When La2 Mn1 S6 V1 (P2₁/c, monoclinic) is calculated with DFT-r2SCAN, the degree of transport spin polarisation is 100 %.

When Sr3Ca3Ru4O14 (P1) is calculated with DFT-r2SCAN, the degree of transport spin polarisation is -100 %.

We ran r2SCAN+rVV10 on Br1 I1 Pu1 (C2/m, monoclinic) and found that its degree of transport spin polarisation is 100 %.